Cd₅B₃O₉F (space group No. 8) / r²SCAN (remark: signs depend on the cell's orientation) / bare electronic contribution to r13: 0.39 pm/V / bare electronic contribution to r11: 0.55 pm/V / bare electronic contribution to r33: -0.04 pm/V / bare electronic contribution to r42: -0.56 pm/V / bare electronic contribution to r31: 0.30 pm/V / bare electronic contribution to r21: -0.74 pm/V
Ga₃IrCa₃ (space group No. 12) / r²SCAN / ħω_p (intraband, unscreened): 2.88 eV / minimum unscreened ħω_p over polarizations: 1.84 eV / ħω of the lowest plasmon: 12.72 eV / localised surface plasmon Q factor (−ε1/ε2) for 633 nm light: 0.13 / solar energy absorption of an opaque layer: 45 % / visible light transmission (VLT) through a 10 nm film: 31 %
AlSb (space group F-43m), interstitial H / r²SCAN, against HSE06's band edges / EC − ED: 1.12 eV / acceptor ionization energy ΔEA from the valence band edge: 0.66 eV / depth ΔE of the deepest defect level from the closer of Ec and Ev: 0.66 eV / formation energy of H_i⁺ at the VBM: 1.31 eV
Li₃Rb₅O₄ (space group No. 215) / DFT-LDA (remark: doubtful: it includes the strain energy of another functional's geometry) / E_f: -1.22 eV per atom
Y₂NICl₂ (space group No. 12) / r²SCAN+rVV10 / principal component of the electric field gradient at the nitrogen site: 1.90 ×10²¹ V/m² / EFG asymmetry parameter η at the N site: 0.49 / abs(CQ) for N: 0.940 MHz / highest pure quadrupole resonance frequency of nitrogen: 0.821 MHz / principal component of the electric field gradient at the iodine site: 18.0 ×10²¹ V/m² / EFG asymmetry parameter η at the I site: 0.33
K2H2I3Br (space group P3m1) / HSE06+BSE / binding energy Eb of the lowest-energy direct exciton: 1.484 eV / lowest bright exciton energy: 3.754 eV / n at 589 nm including e–h interaction: 1.978
AuRu₃La₆ (space group No. 11), Ru-99 Mossbauer data / r²SCAN / average isomer shift relative to Ru metal: 0.31 mm/s
Ti₅Si₄(100) [P4₁2₁2]/La₂O₃(0001) [P3̄m1] / r²SCAN+rVV10 (remark: this method failed a lab check: work of separation) / interface separation energy: 2.11 J/m²
IrGe₄(101̄0) [P3₁21]/SrH₂(001) [Pnma] / r²SCAN+rVV10 / shortest distance across the interface: 1.64 Å / interfacial dipole: 2.39 eV
SnZnRuNi (space group No. 216) / HSE / calculated bandgap: 0.00 eV
Co₃Lu₅ (space group No. 130) / r²SCAN / net magnetization: 0.00 μB/atom
Mo₄Ta₃ (space group No. 139) / GGA-PBEsol / E_f: -0.19 eV per atom
RbLiMoO4 (space group P31c), on the lattice of RbLiCrO4 / HSE06+BSE / binding energy Eb of the lowest-energy direct exciton: 2.986 eV / lowest bright exciton energy: 3.563 eV / n at 589 nm including e–h interaction: 1.760
CaNaRbCl₄ (space group No. 74) / r²SCAN+rVV10 / Rb 4p orbital occupancy per atom: 6.0 / centre of gravity of the occupied Rb 4p states with respect to the top of the valence band: -8.35 eV / Cl 3p orbital occupancy per atom: 5.8 / centre of gravity of the occupied Cl 3p states with respect to the top of the valence band: -0.90 eV
CaPdCuAs2 (space group I-4m2) / r²SCAN / σ_abs/V for a small spherical nanoparticle in water at λ = 400–700 nm: 16 μm²/μm³ / σ_abs/V for a small spherical nanoparticle in water at λ = 700–1350 nm: 8.6 μm²/μm³
SrB₆ (space group No. 221) / r²SCAN + SOC (remark: The undoped crystal's own electrons and holes change the coefficient by 10 μV/K or more up to 10¹⁹ per cm³ at 300 K, up to 10²⁰ at 600 K and up to 10²⁰ at 900 K, and the second set's often at heavier doping and lower temperature too. Those values hang on the gap, and on giving electrons and holes the same relaxation time. r2SCAN usually makes a gap too narrow. HSE06 gives these bands a gap of 0.41 eV) / intrinsic Seebeck coefficient at 300 K with DOS scattering: -60 μV/K / intrinsic Seebeck coefficient at 600 K with DOS scattering: -66 μV/K / intrinsic Seebeck coefficient at 900 K with DOS scattering: -74 μV/K
YZrIr2Ga4 (space group Amm2) / r²SCAN / mean Bader atomic volume of yttrium: 14.3 Å^3 / mean Bader atomic volume of zirconium: 14.9 Å^3 / mean Bader atomic volume of iridium: 23.6 Å^3 / mean Bader atomic volume of gallium: 15.6 Å^3
AuBa₃N (space group No. 11) / r²SCAN+rVV10 / Ba 5p orbital occupancy per atom: 6.0 / occupied Ba 5p band center relative to the Fermi level: -13.84 eV / Au 5d orbital occupancy per atom: 9.9 / occupied Au 5d band center relative to the Fermi level: -4.52 eV / N 2p orbital occupancy per atom: 4.7 / occupied N 2p band center relative to the Fermi level: -1.76 eV
In₂CuAgS₄ (space group No. 121), (100) slab, t_film = 5.6 Å / vdW-DF3-opt2 / valence band maximum below the vacuum level: 6.04 eV
AlAs(100) [F4̄3m]/Co₃O₄(100) [Fd3̄m], fit 2 / r²SCAN+rVV10 / interface separation energy: 4.34 J/m² / shortest distance across the interface: 1.73 Å / interfacial dipole: 0.0238 eV
Nb₂BaCu₂O₇ (space group No. 139) / DFT-LDA / calculated bandgap: 0.00 eV
NiMnSi (space group No. 189) / r²SCAN / average interband contribution to Im(ε) in the 800–2500 nm range: 33
LaAsSe3 (space group Pnma) / r²SCAN / electron density-of-states effective mass: 0.99 m_e / conduction band effective density of states Nc at 300 K: 2.5e+19 cm^-3 / energy separation between the two lowest conduction bands: 0.00 eV / mh: 0.40 m_e / hole DOS mass mdh: 0.60 m_e / VB effective density of states at 300 K: 1.2e+19 cm^-3
B₄As₃P (space group No. 186) / r²SCAN+rVV10 / bulk modulus B: 151 GPa
Pb₂EuP₂ (space group No. 166) / r²SCAN+rVV10 / Eu-site μ_spin magnitude (incl. SOC): 6.72 Bohr magnetons / spin contribution to the total magnetic moment with SOC: 6.95 μB per formula unit
Ba2YVO6 (space group Fm-3m) / r²SCAN / average vibrational frequency of the barium atoms: 97 cm-1 / average vibrational frequency of the yttrium atoms: 199 cm-1 / average vibrational frequency of the vanadium atoms: 295 cm-1 / average vibrational frequency of the oxygen atoms: 361 cm-1
AlGa₂FeMn₂ (space group No. 65) / r²SCAN / E_f: -0.24 eV per atom
PdRuSi (space group No. 129) / r²SCAN (remark: doubtful: two programs disagree under PBEsol) / c-axis lattice parameter: 5.795 Å
SnAl₂ZnP₄ (space group No. 121) / r²SCAN (remark: without LO-TO splitting) / highest phonon wavenumber at q = 0 (without LO–TO splitting): 426 cm-1
C6H3CsN2O6 (space group P-1) / r²SCAN+rVV10 shifted to the HSE06 gap / static index of refraction (electronic only): 2.00 / ε∞: 4.02 / index of refraction at 589 nm: 2.28 / long-wavelength birefringence: 0.913 / birefringence Δn at 589 nm: 1.441 / direct absorption onset at α = 1 μm⁻¹: 2.42 eV
Ga₂Ta₅C₃ (space group No. 166) / DFT-LDA (remark: doubtful: it includes the strain energy of another functional's geometry) / E_f: -0.64 eV per atom
La₂AsBi (space group No. 166), S dopant on a Bi site, sublattice concentration 1/7 / r²SCAN / cell length a: 4.499 Å / c-axis lattice parameter: 22.20 Å / average distance from the impurity site to the 6 nearest atoms: 3.177 Å / volumetric strain based on volume per atom: -2.244 %